formula; space group; functional; remark; magnetic moment per formula unit [μB]
MoSiC2; P63mc; r²SCAN; -; 0.00
Tl2Zn3Se4; P2/c; r²SCAN; -; 0.00
HfRu2Se6; Pm; r2SCAN+rVV10; -; 0.00
lacunar spinel GaNb4S8; -; revTPSS; -; 0.00
Nb2CrPd9; P4/mmm; r²SCAN; -; 4.32
Ce3Cu4Ge4; Immm; r²SCAN; the magnetic order is undecided; 0.00
Ba2LuRuO6; Fm-3m; GGA-PBEsol; "not the ground state; doubtful: the smearing may have much effect on the result"; 2.91
HgCd3S4; P-43m; r2SCAN+rVV10; -; 0.00
BaMg2IrH8; P-3m1; r2SCAN+rVV10; -; 0.00
KGa(CO3)2; R-3; r²SCAN; -; 0.00
In3AlP4; P-43m; r²SCAN; -; 0.00
MgAuInSe2; P21/m; r2SCAN+rVV10; -; 0.00
Sr4Th8Sn3Bi4Sb5; P63mc; r2SCAN+rVV10; -; 0.00
Cs3GdV2O8; P-3m1; r²SCAN; -; 7.0
Ni2V2O7; C2/m; HSE; other calculations of this phase find no net moment; 4.00
GeSiH6; R3m; r2SCAN+D4; -; 0.00